DFT results

## VTiNaS4 (space group #8)
r2SCAN results
remark: may be too low, without LO-TO splitting
highest phonon frequency ω_max: 413 1/cm

## Al2BaC2 (space group #164)
PET-OMAD-S (machine-learned potential) results
lowest optical phonon frequency at Γ (imaginary shown as negative): 94.39 1/cm